Compound & Method & Mean linear thermal expansion coefficient at 300 K (full QHA, PBEsol) [ppm/°C] & Fraction of the positive contribution to thermal expansion canceled by modes with negative Grüneisen parameters at 300 K (PBEsol) [%] & expt. \\
\hline
antifluorite magnesium silicide & PBEsol & 15.4 & 0.00 & linear thermal expansion coefficient 14.8 10⁻⁶/K (CaF2 type) \\